Formula	Space group	Theory	Result	measured
t-ZrO₂	-	DFT (r2SCAN)	low-frequency dielectric constant 55.9	static permittivity = 26 (tetragonal, ceramic, 298 K, at 100 kHz)
MgPt₆Pd	Fm3̄m, No. 225	DFT (LDA)	bulk modulus B0 261 GPa	-